Simulation summary

## Pt₅NiGeSi₂ in I4̄m2, no. 119
PBEsol+DMFT results
γ: 6.867 mJ/(mol K²)

## LiYSe₂ in R3̄m, no. 166
r²SCAN results
phonon contribution to the entropy (T = 50 K): 14.4 J/(mol K)
phonon contribution to the entropy (T = 100 K): 50.0 J/(mol K)
phonon contribution to the entropy (T = 200 K): 106.4 J/(mol K)
phonon contribution to the entropy (T = 298 K): 143.6 J/(mol K)
phonon contribution to the entropy (T = 600 K): 211.6 J/(mol K)
phonon contribution to the entropy (T = 1000 K): 262.4 J/(mol K)

## CuMn3(PO4)4 in Pm
r²SCAN results
E_hull: 36 meV per atom
cohesive energy: 5.14 eV atom⁻¹
density of states at the Fermi energy: 0.08 per eV per atom
γ_band: 4.3 mJ/(mol K²)
mass per unit volume: 3.81 g/cm^3

## AlRhO3 in P63/mmc
r2SCAN, harmonic, at constant volume results
harmonic heat capacity at 298 K by r2SCAN: 82.0 J/(mol K)